{"formula": "MoReSe4", "sg": "P-6m2, hexagonal", "xc": "rev-vdW-DF2", "unit cell volume [Å³]": 121.3, "number of formula units Z": 1}
{"formula": "BiSbS3", "sg": "C2/m", "xc": "PBE+D3(BJ)", "cell volume V (Z = 4) [Å³]": 492.4}
{"formula": "Co2HfSnO6", "sg": "Pna21", "xc": "r2SCAN+U+rVV10", "cell volume (Z = 4) [Å³]": 476.0}
{"formula": "Li2VNbO6", "sg": "R-3, rhombohedral", "xc": "DFT (PBEsol)", "volume of the unit cell (hexagonal axes, Z = 3) [Å³]": 294.0, "volume per atom [Å³]": 9.801}